| compound | symmetry | system | functional | remark | result | lab value |
|---|---|---|---|---|---|---|
| VTiTaC3 | C2 | - | PBEsol+DMFT | - | γ_el 6.114 mJ/(mol K²) | - |
| LiCoN | Pmn21, No. 31 | ε_biax = +3% in the (010) plane | PBEsol+DMFT | - | γ_el 6.816 mJ/(mol K²) | - |
| amorphous As45Te55 | - | - | r2SCAN+rVV10 | a learned potential made the glass | vibrational entropy S_vib at room temperature 5.57 k_B per atom; E_ZPE 21.1 meV/atom | - |
| Fe5Sn7 | I4mm, No. 107 | - | DFT-r2SCAN | - | convex hull distance ΔE_hull 156 meV/atom; atomisation energy per atom 3.69 eV/atom; total DOS at the Fermi energy 0.51 per eV per atom; unrenormalized Sommerfeld coefficient γ_0 14.4 mJ/(mol K²); ρ_calc 7.88 g/cm³; heat of formation with spin-orbit effects included 0.158 eV/atom | - |
| TiGeSi | Cmcm | - | DFT-r2SCAN | - | constant-volume heat capacity at 50 K 9.0 J/(mol K); constant-volume heat capacity at 100 K 32.4 J/(mol K); constant-volume heat capacity at 200 K 58.2 J/(mol K); constant-volume heat capacity at 298 K 66.6 J/(mol K); constant-volume heat capacity at 600 K 72.6 J/(mol K); constant-volume heat capacity at 1000 K 74.1 J/(mol K) | - |
| Y2Pd4CuGa3 | P-4m2, No. 115 | - | DFT-r2SCAN | - | convex hull distance ΔE_hull 41 meV/atom; atomisation energy per atom 4.46 eV/atom; total DOS at the Fermi energy 0.47 per eV per atom; unrenormalized Sommerfeld coefficient γ_0 11.0 mJ/(mol K²); ρ_calc 8.12 g/cm³ | - |
| YZrN2 | R-3m, No. 166 | - | DFT-r2SCAN | - | vibrational contribution to the entropy at 50 K 2.4 J/(mol K); vibrational contribution to the entropy at 100 K 15.2 J/(mol K); vibrational contribution to the entropy at 200 K 48.4 J/(mol K); vibrational contribution to the entropy at 298 K 77.6 J/(mol K); vibrational contribution to the entropy at 600 K 139.2 J/(mol K); vibrational contribution to the entropy at 1000 K 188.4 J/(mol K) | - |
| LaMnGa3 | I-4m2, No. 119 | - | DFT-r2SCAN | - | convex hull distance ΔE_hull 7 meV/atom; atomisation energy per atom 3.71 eV/atom; total DOS at the Fermi energy 0.36 per eV per atom; unrenormalized Sommerfeld coefficient γ_0 4.30 mJ/(mol K²); ρ_calc 6.69 g/cm³ | - |
| B2 WMo | Pm-3m, No. 221 | - | DFT-r2SCAN | - | convex hull distance ΔE_hull 0.0 meV/atom; atomisation energy per atom 6.81 eV/atom; total DOS at the Fermi energy 0.45 per eV per atom; unrenormalized Sommerfeld coefficient γ_0 2.14 mJ/(mol K²); ρ_calc 14.74 g/cm³; heat of formation with spin-orbit effects included 0.000 eV/atom | - |
| Cu2Al3 | P-3m1, No. 164 | - | DFT-r2SCAN | - | vibrational contribution to the entropy at 50 K 8.0 J/(mol K); vibrational contribution to the entropy at 100 K 35.5 J/(mol K); vibrational contribution to the entropy at 200 K 92.5 J/(mol K); vibrational contribution to the entropy at 298 K 135.0 J/(mol K); vibrational contribution to the entropy at 600 K 217.5 J/(mol K); vibrational contribution to the entropy at 1000 K 280.0 J/(mol K) | - |
| MgTeO4 | P21/c, No. 14 | - | DFT-r2SCAN | - | vibrational contribution to the entropy at 50 K 3.0 J/(mol K); vibrational contribution to the entropy at 100 K 16.8 J/(mol K); vibrational contribution to the entropy at 200 K 55.2 J/(mol K); vibrational contribution to the entropy at 298 K 93.0 J/(mol K); vibrational contribution to the entropy at 600 K 178.8 J/(mol K); vibrational contribution to the entropy at 1000 K 250.8 J/(mol K) | - |
| Ge3SiTe5 | P-3, No. 147 | - | PET-MAD, harmonic, on a structure that the potential relaxed and DFT didn't | - | first phononic band gap edge ratio from a machine-learned interatomic potential (upper/lower, 1 when there is no gap) 1.06; zero-point vibrational energy (ZPVE) from a machine-learning interatomic potential 23.8 meV/atom; MLIP vibrational entropy S_vib at 298 K 382.5 J/(mol K) | - |
| rock-salt TiN | Fm-3m | - | DFT-r2SCAN | - | superconducting gap parameter Δ 1.8 meV; relative spread of SC gap values 36 %; London magnetic penetration depth 33 nm; ξ 49 nm; electronic heat capacity coefficient renormalised by electron-phonon coupling 3.4 mJ/(K² mol of formula units); spin-summed density of states at the Fermi energy 0.41 per eV per atom | Sommerfeld coefficient = 3.3 mJ/(mol K²) (B1, low-temperature specific heat) |
| TaW3Nb2 | Cmm2, No. 35 | - | PBEsol+DMFT | - | γ_el 10.182 mJ/(mol K²) | - |
| L12 Mn3Ge | Pm-3m | - | DFT-r2SCAN | - | constant-volume heat capacity at 50 K 19.6 J/(mol K); constant-volume heat capacity at 100 K 57.6 J/(mol K); constant-volume heat capacity at 200 K 85.6 J/(mol K) | - |
| LaCoGe3 | I4mm | +2% biaxial strain in the (001) plane | PBEsol+DMFT | - | γ_el 5.430 mJ/(mol K²) | unstrained LaCoGe3 (I4mm): Sommerfeld coefficient = 4.4 mJ/(mol K²) |